1. CaSiZn (P4/nmm, #129): vdW-DF3-opt1 unit cell volume 119.0 Å³, number of atoms in the cell 6, volume per atom 19.84 Å³
2. CoSc<sub>3</sub>Zn<sub>2</sub> (P4/mmm, #123): DFT (r2SCAN) volume of the conventional unit cell (6 atoms) 105.3 Å³
3. wurtzite aluminium nitride: PET-MAD-S 1.6 (machine-learned potential) unit cell volume 41.63 Å³, number of atoms in the cell 4
4. indium antimonate (InSbO<sub>4</sub>) (I4<sub>1</sub>md, #109): optB86b-vdW cell volume 301.0 Å³, number of formula units Z 4, volume per atom 12.54 Å³
5. rutile MgF2 (P42/mnm): DFT (PBEsol) unit cell volume (6 atoms) 65.90 Å³, volume per atom 10.98 Å³
6. GaLu<sub>2</sub>Ni<sub>2</sub> (Immm, #71): SevenNet-l3i5 (machine-learned potential) cell volume (Z = 2) 176.6 Å³, volume per atom 17.66 Å³
7. Ti2ZrMoSe8 (C2/m): rVV10 conventional cell volume 553.9 Å³, number of atoms in the cell 24, volume per atom 23.08 Å³
8. GeMo<sub>2</sub>Si<sub>7</sub>W<sub>2</sub> (P4mm, #99): DFT (PBE) volume of the conventional unit cell 166.5 Å³, number of atoms in the cell 12, volume per atom 13.88 Å³
9. AlInO<sub>3</sub> (P6<sub>3</sub>/mmc, #194): DFT (PBEsol) volume of the conventional unit cell 109.3 Å³, number of atoms in the cell 10, volume per atom 10.93 Å³
10. AsCaO<sub>6</sub>V (P312, #149): hybrid DFT (HSE06) unit cell volume (9 atoms) 105.4 Å³
11. GeHgS (Cmc2<sub>1</sub>, #36): r²SCAN+rVV10 unit cell volume (Z = 8) 585.4 Å³, volume per atom 24.39 Å³
12. B2 MoW (Pm-3m, #221): revPBE cell volume 32.33 Å³, number of formula units Z 1
13. CeOF$_{2}$ (No. 33): DFT (r2SCAN) conventional cell volume (Z = 4) 209.1 Å³
14. GeN<sub>2</sub>OZn<sub>2</sub> (I-4m2, #119): DFT (r2SCAN) cell volume V (Z = 2) 137.2 Å³
15. B<sub>6</sub>HfTa<sub>4</sub> (Cmmm, #65): DFT (r2SCAN) volume of the unit cell (Z = 2) 238.5 Å³
16. CdI2-type anhydrous magnesium chloride: vdW-DF-C09 volume of the conventional unit cell (3 atoms) 65.74 Å³
17. In<sub>11</sub>Mo<sub>12</sub>O<sub>48</sub>Rh (Cmmm, #65): r²SCAN+U volume of the unit cell (Z = 2) 1719 Å³, volume per atom 11.94 Å³
18. NaCl-type sodium hydride: PBE+D3 unit cell volume (8 atoms) 106.9 Å³
19. P<sub>3</sub>RbSi<sub>3</sub> (Cmc2<sub>1</sub>, #36): r²SCAN+rVV10 cell volume 681.0 Å³, number of formula units Z 4
20. AlRuTa (I4mm, #107): DFT (PBEsol) cell volume (Z = 2) 90.18 Å³
21. N<sub>2</sub>RuZr (P-6m2, #187): DFT (PBEsol) conventional cell volume 42.94 Å³, number of atoms in the cell 4
22. Al<sub>3</sub>CuGe<sub>2</sub>Sc<sub>3</sub> (P-62m, #189): r²SCAN+rVV10 cell volume V (Z = 1) 153.4 Å³
23. TlAlSSe (Pm): rVV10 conventional cell volume 219.0 Å³, number of formula units Z 2
24. Pd5Cu2 (C2/m): DFT (PBE) volume of the conventional unit cell (Z = 2) 202.4 Å³
25. aluminum(I) iodide (AlI) (C2/m, #12): DFT (LDA) unit-cell volume 959.5 Å³, number of formula units Z 16, volume per atom 29.98 Å³
26. Bi<sub>4</sub>TeY<sub>5</sub> (I4/m, #87): DFT (r2SCAN) cell volume 623.0 Å³, number of formula units Z 2
27. FeGaSi2 (Cmcm): DFT (PBEsol) volume of the unit cell (Z = 4) 210.1 Å³
28. CoMoTaTi (Imm2, #44): SOGGA11 unit cell volume 124.4 Å³, number of atoms in the cell 8
29. AgSb<sub>2</sub>TaTe<sub>6</sub> (P-3, #147): r²SCAN+rVV10 volume of the conventional unit cell (80 atoms) 2382 Å³, volume per atom 29.77 Å³
30. CGeNa<sub>4</sub>S<sub>6</sub> (Cm, #8): PET-MAD-S 1.6 (machine-learned potential) volume of the unit cell 550.1 Å³, number of atoms in the cell 24
31. AgSrZn (P4/nmm, #129): DFT (r2SCAN) unit cell volume 154.9 Å³, number of formula units Z 2, volume per atom 25.82 Å³
32. Li2In2GeS6 (Cc): r²SCAN0 unit cell volume 1002 Å³, number of atoms in the cell 44, volume per atom 22.77 Å³